Ti₆IrBi [No. 200]; r2SCAN; states at the Fermi level 1.05 per eV per atom
La₂Pd₆SiB [No. 166]; r2SCAN; states at the Fermi level 0.69 per eV per atom
Ba2PtAu6Zn [C2/m]; r2SCAN; states at the Fermi level 0.39 per eV per atom
ScZrSi [No. 129]; r2SCAN; states at the Fermi level 0.64 per eV per atom
SrMg3Al [P21/m]; r2SCAN; states at the Fermi level 0.49 per eV per atom
Ta₃Nb₄Mn [No. 123]; r2SCAN; states at the Fermi level 1.17 per eV per atom
Ni₆ZnGa [No. 123]; r2SCAN; states at the Fermi level 0.60 per eV per atom
Sc₃Cu₄Si₄ [No. 71]; r2SCAN; states at the Fermi level 0.20 per eV per atom
TiP-type ZrP; r2SCAN; states at the Fermi level 0.31 per eV per atom
La₂ScMg₆ [No. 191]; r2SCAN; states at the Fermi level 0.89 per eV per atom
Cu2Cr3NbS8 [C2]; r2SCAN; states at the Fermi level 0.018 per eV per atom
BaRhPdSn₂ [No. 129]; r2SCAN; states at the Fermi level 0.45 per eV per atom